crystal; space group; functional; result
intermetallic PdCu₁₂Au₃; #123; DFT-r2SCAN; ρλ figure of merit along the worst transport axis 13.3 ×10⁻¹⁶ Ω m²
strontium cerium iron oxide Sr₃CeFe₂O₉; #164; r2SCAN+U; "ρλ figure of merit along the worst transport axis 113 ×10⁻¹⁶ Ω m²; spin polarization P of the electric current 100 %"
lanthanum copper zinc arsenide La₃Cu₂Zn₂As₄; #164; DFT-r2SCAN; ρλ figure of merit along the worst transport axis 33.5 ×10⁻¹⁶ Ω m²
Y3RhSn3; C2/m; DFT-r2SCAN; ρλ figure of merit along the worst transport axis 44.7 ×10⁻¹⁶ Ω m²